| formula | symmetry | functional | result |
|---|---|---|---|
| hexagonal MoW3Te8 | P-6m2, No. 187 | rev-vdW-DF2 | conventional cell volume 305.2 Å³; number of formula units Z 1 |
| triclinic Li2RbCsSiO4 | P-1, No. 2 | SevenNet-0+D3(BJ) (machine-learned potential) | unit cell volume 268.6 Å³; number of atoms in the cell 18 |
| L21 InCo2Fe | - | MACE-MPA-0 (machine-learned potential) | unit cell volume 213.8 Å³; number of atoms in the cell 16 |
| O3-sodium cobalt oxide | - | PET-OMAD-S (machine-learned potential) | unit-cell volume (hexagonal axes) 111.6 Å³; number of atoms in the cell 12 |
| B1 rubidium chloride | - | DFT (PBE) | unit cell volume (8 atoms) 305.2 Å³; volume per atom 38.15 Å³ |
| tetragonal NbTiN2 | P4/mmm, No. 123 | MACE-MPA-0 (machine-learned potential) | unit cell volume 41.12 Å³; number of formula units Z 1 |
| Mg3W2N6 | I4/mmm | r2SCAN meta-GGA | conventional cell volume (22 atoms) 265.1 Å³ |
| trigonal CSi2 | P-3m1, No. 164 | PET-OMAD-S (machine-learned potential) | cell volume (6 atoms) 76.91 Å³ |
| tetragonal AlGaCdSe4 | I-4, No. 82 | r2SCAN+rVV10 | unit-cell volume (Z = 2) 356.9 Å³; volume per atom 25.49 Å³ |
| orthorhombic PbSnSSe | Pmc2_1, No. 26 | DFT-LDA | unit cell volume 197.4 Å³; number of atoms in the cell 8 |
| orthorhombic SnSc2Sb | Cmcm, No. 63 | r2SCAN meta-GGA | cell volume (Z = 4) 394.7 Å³ |
| tetragonal GaHg2AgSe4 | I-42m, No. 121 | HSE06 hybrid DFT | conventional cell volume 436.2 Å³; number of atoms in the cell 16 |
| tetragonal AgLaC | P4/nmm, No. 129 | MACE-MPA-0 (machine-learned potential) | conventional cell volume (6 atoms) 132.3 Å³ |
| Fr2CuAgTiS4 | C222 | PET-MAD-S 1.6+D3(BJ) (machine-learned potential) | unit cell volume (Z = 2) 487.3 Å³ |
| orthorhombic Ga2ZnSiAs2P2 | Fmm2, No. 42 | r2SCAN+D4 | unit cell volume (32 atoms) 657.8 Å³ |
| hexagonal TiIn2F6 | P6_3mc, No. 186 | r2SCAN meta-GGA | unit cell volume (Z = 2) 311.2 Å³; volume per atom 17.29 Å³ |